Calculated properties

r2SCAN+rVV10 run on RbCu2(CN)3·H2O (space group P21/c) finished: rubidium electric field gradient (Vzz) = 2.81 ×10²¹ V/m², quadrupole asymmetry parameter for rubidium = 0.81, Rb quadrupolar coupling magnitude = 9.08 MHz, highest Rb NQR frequency = 5.01 MHz, oxygen electric field gradient (Vzz) = -15.2 ×10²¹ V/m², quadrupole asymmetry parameter for oxygen = 0.78
r2SCAN+rVV10 run on monoclinic Ag5Te2Se2 (space group C2/m, #12) finished: Im ε_inter at ħω = 0.5 eV = 25, Im ε_inter at ħω = 0.75 eV = 11, Im ε_inter at ħω = 1 eV = 11, Im ε_inter at ħω = 1.25 eV = 12, Im ε_inter at ħω = 1.5 eV = 11, Im ε_inter at ħω = 2 eV = 8.4
HSE06+SOC run on monoclinic CdSbS2Br (space group C2/m, #12), valence-band holes finished: Seebeck coefficient (1e+18 cm⁻³ doping, 300 K) = 616 μV/K, Seebeck coefficient (1e+19 cm⁻³ doping, 300 K) = 419 μV/K, Seebeck coefficient (1e+20 cm⁻³ doping, 300 K) = 231 μV/K, Seebeck coefficient (1e+21 cm⁻³ doping, 300 K) = 72 μV/K
r2SCAN run on rhombohedral La4Zn3Sn (space group R-3m, #166) finished: absorption cross section per particle volume (C_abs/V) for a small sphere immersed in water, 400 to 700 nm = 18 μm²/μm³, absorption cross section per particle volume (C_abs/V) for a small sphere immersed in water, 700 to 1350 nm = 4.8 μm²/μm³
r2SCAN+rVV10 run on monoclinic Tl3Er2YS6 (space group C2/m, #12) finished: electron band mass = 0.92 m₀
r2SCAN+rVV10 run on monoclinic Na3AlSe3 (space group P2_1/c, #14) finished: average Na Bader charge = 0.86 e, average Al Bader charge = 2.22 e, average Se Bader charge = -1.60 e
r2SCAN run on hexagonal Zr3Al3C5 (space group P6_3/mmc, #194) finished: CIE 1976 lightness = 59, color coordinate a* = 5, b* = -7, C* (CIELAB color) = 9
r2SCAN run on orthorhombic TlCuZrS3 (space group Cmcm, #63), calculated at 300 K finished: frequency at which the normalised accumulated lattice thermal conductivity reaches 50% = 97 cm^-1, frequency at which the normalised accumulated lattice thermal conductivity reaches 90% = 185 cm^-1
HSE06 run on monoclinic LiBrF4 (space group C2/c, #15) finished: calculated lowest direct bandgap = 4.89 eV, calculated SOC-corrected band gap = 4.87 eV
r2SCAN run on trigonal SnB2O3F2 (space group P31m, #157) finished: formation energy relative to the convex hull = 0.0 meV per atom, energy of cohesion = 5.76 eV per atom, mass density = 4.46 g/cm^3, formation energy per atom including spin-orbit coupling = -2.513 eV per atom
r2SCAN run on MgCrPd14 (space group P4/mmm) finished: μ_Cr = 3.29 μ_B
HSE06 run on orthorhombic VAu7Cu8 (space group Fmmm, #69), small pair separation (remark: doubtful: it includes the strain energy of another functional's geometry) finished: pair binding energy (negative = bound) = 1.566 eV
diffusion Monte Carlo on cohesion (with LDA's fixed nodes, against r2SCAN+rVV10) run on β-TeO3 finished: DMC correction to the cohesive energy = -0.54 eV per atom
HSE06 run on cubic Ga8BiAs7 (space group F-43m, #216) finished: calculated SOC-corrected band gap = 0.25 eV
r2SCAN run on tetragonal RuIn3 (space group P4_2/mnm, #136), uniaxially strained by +1.6% along [110] finished: softest optical mode frequency at q = 0 (negative if unstable) = 49.47 cm^-1
r2SCAN run on tetragonal HfPd9In2 (space group P4/mmm, #123) finished: G-modulus = 57.2 GPa, Young's modulus E = 154 GPa, Poisson's coefficient ν = 0.35, mass density = 11.9 g/cm^3, B = 168 GPa, universal anisotropic index = 1.2
a model fitted to full electron-phonon transport (PBEsol, on bands fitted to HSE06's, with spin-orbit coupling) run on monoclinic ordered MgSnAs1.5P0.5 (space group C2, #5) finished: peak directionally averaged thermoelectric power factor for holes, predicted by a model fit to full matrix elements = 11 μW/(cm K²)
r2SCAN+rVV10 run on tetragonal CuHgTe2 (space group I-42d, #122) finished: net spin moment = 0.00 μB/atom
r2SCAN run on tetragonal Rh3Zn2Sn (space group P4/mmm, #123) finished: bulk modulus B0 = 188 GPa
r2SCAN run on Sr3LaRhO6 (space group R-3c), at 600 K finished: median mean free path (MFP) of heat-conducting phonons = 9.0 nm, median velocity of the phonons responsible for heat conduction = 2.7 km s⁻¹, median relaxation time of heat-carrying phonons = 3.0 ps
r2SCAN run on trigonal Pt3AgAu2 (space group P-3m1, #164) finished: nearest-neighbour spacing d(Ag–Ag) = 2.81 Å, nearest-neighbour spacing d(Au–Au) = 2.81 Å, nearest-neighbour spacing d(Pt–Pt) = 2.81 Å
derived from the RPA on the volume (on r2SCAN's orbitals) run on tetragonal Ir2MnSn (space group I4/mmm, #139) finished: ρ_RPA = 14.93 g/cm^3
LDA run on ZnSe (space group P42/mnm), +1.5% biaxial strain in the (100) plane, other dimensions held finished: calculated lowest direct band-gap energy E_dir = 0.955 eV [expt.: unstrained ZnSe (F-43m): band gap = 2.67 eV (300 K, direct)]
HISS run on TaW2C2 (space group C2/m) finished: calculated energy gap = 0.00 eV
PBEsol run on hexagonal PdTe, uniaxially strained by -0.75% along [0001] finished: softest optical mode frequency at q = 0 (negative if unstable) = 73.79 cm^-1
r2SCAN+rVV10 run on KCaScBr6 (space group P-31c) finished: mh (∥ ab) = 16 m₀, mh* (∥ c) = 1.6 m₀
r2SCAN run on La3TaO7 (space group P-1) finished: electron polaron coupling constant α = 4.11, electron polaron binding energy = 287 meV, mean LO phonon frequency ωLO = 65 meV
r2SCAN run on Cd3SnSe2Te2 (space group Fmm2) finished: average DOS within approximately ±0.2 eV of the Fermi level = 0.140 states/eV per atom
r2SCAN+U run on triclinic CrV(PO4)2F2 (space group P-1, #2) finished: formation energy relative to the convex hull = 49 meV per atom, mass density = 3.36 g/cm^3
r2SCAN+rVV10 run on C2H5Cl5GaP5 (space group P21/c) finished: ΔEf = -0.52 eV per atom
r2SCAN+U+rVV10 run on TlMnNpBr6 (space group P-31c) finished: formation energy relative to the convex hull = 75 meV per atom, mass density = 5.17 g/cm^3, formation energy per atom including spin-orbit coupling = -1.355 eV per atom
r2SCAN run on monoclinic AuAsO3 (space group C2/m, #12), calculated at 600 K finished: frequency at which the normalised accumulated lattice thermal conductivity reaches 50% = 65 cm^-1, frequency at which the normalised accumulated lattice thermal conductivity reaches 90% = 249 cm^-1